| compound | symmetry | functional | result |
|---|---|---|---|
| SnB2O3F2 | P31m | r2SCAN | cell volume 84.16 Å³; number of atoms in the cell 8 |
| Rb2TiF6 (rubidium titanium fluoride) | P-3m1, No. 164 | r2SCAN | cell volume (Z = 1) 144.0 Å³ |
| CuSe (copper selenide) | P4/nmm, No. 129 | LDA | cell volume 69.39 Å³; number of formula units Z 2; volume per atom 17.35 Å³ |
| intermetallic Zr2Cd | I4/mmm, No. 139 | HSEsol | cell volume (6 atoms) 130.6 Å³ |
| SrMg2P2 (strontium magnesium phosphide) | P-3m1, No. 164 | PBE | cell volume 117.1 Å³; number of formula units Z 1 |
| Zn2OS | I-42d, No. 122 | r2SCAN+rVV10 | cell volume (16 atoms) 241.6 Å³ |
| Hg3TaOF5 | P1 | r2SCAN+rVV10 | cell volume 194.4 Å³; number of atoms in the cell 10 |
| V3NiO8 (vanadium nickel oxide) | Cm, No. 8 | r2SCAN+rVV10 | cell volume (Z = 2) 265.4 Å³ |
| intermetallic Mn2Fe3Al4 | P-3m1, No. 164 | r2SCAN | cell volume 117.7 Å³; number of formula units Z 1; volume per atom 13.08 Å³ |
| Si4Sn3Ge | Fmm2, No. 42 | PBE | cell volume 837.2 Å³; number of formula units Z 4 |
| intermetallic SrAgSn | Imm2, No. 44 | PBEsol | cell volume 313.5 Å³; number of formula units Z 4 |
| RbSrAsS4 | P21/m, No. 11 | r2SCAN+rVV10 | cell volume (Z = 2) 389.6 Å³ |
| CuAg | Pmmn | PET-OMat-S (machine-learned potential) | cell volume 59.87 Å³; number of formula units Z 2; volume per atom 14.97 Å³ |
| ZrTiS6 (zirconium titanium sulfide) | Pm, No. 6 | PET-OMat-S+D3(BJ) (machine-learned potential) | cell volume 151.5 Å³; number of formula units Z 1 |
| ordered PbS0.25Te0.75 | C2/m, No. 12 | PET-OMAD-S (machine-learned potential) | cell volume (16 atoms) 502.0 Å³; volume per atom 31.37 Å³ |
| InAl2As3 (indium aluminum arsenide) | Cc, No. 9 | r2SCAN+rVV10 | cell volume 582.7 Å³; number of atoms in the cell 24 |